Calculated properties

Calculations on interstitial O in Sr2ZnO3 (Pnma) (in the growth that favours it most) with r2SCAN with HSE06 band edges (remark: further charges may be stable) yield a ΔH_f (E_F = E_VBM + E_g/2) of 1.90 eV. With SG4, we obtain for Ag2Al3Sr (P6/mmm, #191) a mean atomic volume of 19.8 A^3/atom. With r2SCAN+rVV10 with HSE06 band edges, we obtain for a P63/mmc Ti3Al(0001) contact to R-3 CaPdF6(01-12) (remark: this method failed a lab check: a barrier's change between two metals on one substrate) a Schottky barrier height for electrons of 0.985 eV and a Schottky barrier height for holes of 3.45 eV. Calculations on V(O) in β-O2Sb (Wyckoff site 8f, x = 0.19, y = 0.45, z = 0.68) with HSE yield a charge-state transition level (+2/0) referenced to the VBM of 1.73 eV, a charge-state transition level (+2/0) under the CBM of 1.78 eV, a charge-state transition level (0/-1) referenced to the VBM of 2.45 eV, a charge-state transition level (0/-1) under the CBM of 1.06 eV, a charge-state transition level (-1/-2) referenced to the VBM of 2.49 eV and a charge-state transition level (-1/-2) under the CBM of 1.02 eV. Calculations on Co8HfY3 (R3m, #160) with r²SCAN yield a principal EFG component V_zz at the Hf site of 1.80 ×10²¹ V/m², a quadrupole asymmetry parameter for hafnium of 0.00, a Hf quadrupolar coupling magnitude of 146 MHz and a position of the highest-frequency peak in the hafnium NQR spectrum of 31.4 MHz. With r2SCAN+U, we obtain for Mn3O4F2 (C2/m) a net magnetization of 0.78 Bohr magnetons per atom. Calculations on CuTaTe2 (P21/m, #11) with r²SCAN yield an average Bader charge of Cu of 0.14 e, an average Bader charge of Ta of 1.08 e and an average Bader charge of Te of -0.61 e. Calculations on holes in α-B with PBEsol on HSE06 bands (remark: Along at least one direction, the mobility isn't converged; The power factor isn't converged with the carriers' mesh of wavevectors) yield a charge-carrier drift mobility μ at a temperature of 300 K of 7000 cm2/V·s, a density-of-states-weighted mobility at 300 K of 1900 cm2/V·s, a D(300 K) of 180 cm²/s, a τ_m(300 K) of 1100 fs, a conductivity mass (300 K) of 0.28 m0 and a total density-of-states effective mass at 300 K of 0.43 m0.